DFT results

1. SrAgSb (P63/mmc): r2SCAN and r2SCAN+rVV10 highest polar longitudinal frequency 173 cm-1
2. α-caesium tetraiodocadmate: r2SCAN and r2SCAN+rVV10 highest polar longitudinal frequency 168 cm-1
3. orthorhombic Cu₂MoO₄ (Fddd): r2SCAN highest polar longitudinal frequency 936 cm-1
4. BaLaInO4 (P21/c): r2SCAN highest polar longitudinal frequency 647 cm-1
5. tetragonal BiOS (I4/mmm): r2SCAN and r2SCAN+rVV10 highest polar longitudinal frequency 510 cm-1
6. monoclinic AgNb(PO₄)₂ (C2/m): r2SCAN highest polar longitudinal frequency 1272 cm-1
7. rhombohedral ZnNi₃O₇ (R3̄): r2SCAN+U highest polar longitudinal frequency 725 cm-1
8. alphaII-oxovanadium(V) phosphate: r2SCAN and r2SCAN+rVV10 highest polar longitudinal frequency 1174 cm-1
9. omeiite (OsAs2) (Pnnm): r2SCAN highest polar longitudinal frequency 288 cm-1
10. Ba3(BO3)(PO4) (P63mc): r2SCAN highest polar longitudinal frequency 1256 cm-1
11. tetragonal Ba₂InO₃Cl (P4/nmm): r2SCAN highest polar longitudinal frequency 615 cm-1
12. trigonal Pt₂ZrO₆ (P3̄1m): r2SCAN highest polar longitudinal frequency 697 cm-1